Calculated properties

## cubic HfO2(110) covered by tetragonal HfSiS(001)
r2SCAN+rVV10 with HSE06 band edges results
remark: this method failed a lab check: a barrier's change between two metals on one substrate
n-type Schottky barrier: 3.39 eV
p-type Schottky barrier: 2.04 eV

## Nb3Mn3ZnSi2 [Pnma], (111) surface
r²SCAN results
surface energy: 2.36 J/m²

## cubic TmMg(100)/orthorhombic TiSi(110) stack
r2SCAN+rVV10 results
W_sep: 2.79 J/m²
d_min (film–substrate): 2.71 Å
ΔΦ (TmMg relative to TiSi): -0.952 eV

## C12H9ClN4OS [P-1]
r2SCAN+rVV10 results
ratio of bulk to shear moduli (K/G): 2.63
speed of sound (longitudinal): 3.52 km s⁻¹
shear-wave speed cs: 1.77 km s⁻¹
vm: 1.98 km s⁻¹
ΘD: 270 K
minimum lattice thermal conductivity: 0.82 W/m-K

## F1 Nb1 O2 [Amm2]
r²SCAN results
hull distance: 110 meV atom⁻¹
cohesion energy: 6.24 eV atom⁻¹
density: 3.95 g/cm³
lab value: F1 Nb1 O2 (cubic, Pm-3m): density 4 g/cm³ (298 K)

## Br4 Cs5 H1 [I4/m]
r²SCAN results
remark: doubtful
harmonic mean of the directional hole effective masses: 3.719 m0

## In2 Te3 [Imm2], (0 1 0) face, terminated by a half layer of Te over Te and In
r2SCAN+rVV10 results
surface energy: 0.61 J/m²

## Sc3Pd4In [R-3m]
r²SCAN results
Sc 3d projected DOS at the Fermi level (states/eV per Sc atom): 0.59
Pd 4d projected DOS at the Fermi level (states/eV per Pd atom): 0.19
In 5s projected DOS at the Fermi level (states/eV per In atom): 0.067
In 5p projected DOS at the Fermi level (states/eV per In atom): 0.52

## Au1 Sb2 Sc1 [Cm]
r²SCAN results
ħω_p (intraband, unscreened): 5.60 eV
lowest of the three principal unscreened plasma energies: 5.04 eV
ħω of the lowest plasmon: 15.30 eV
plasmonic quality factor −ε1/ε2 at 633 nm: 0.40
fraction of incident sunlight absorbed by an opaque specimen: 36 %
T_lum (film thickness 10 nm): 24 %

## F6 K2 Li1 V1 [Fm-3m]
HSE results
calculated direct band gap: 3.66 eV

## arsenene monolayer contacted by HfTe2
r2SCAN+rVV10 with HSE06 band edges results
remark: this method failed a lab check: a barrier's change between two contacts, against spectra
n-type Schottky barrier: 1.25 eV
p-type Schottky barrier: 0.851 eV

## Ge1 Sn3 Te4 [R3m], Li at an interstitial site (Li_{i})
the study of a defect (r2SCAN+rVV10, against HSE06's band edges) results
energy to form the interstitial from its elemental reservoir at a mid-gap Fermi level: -0.53 eV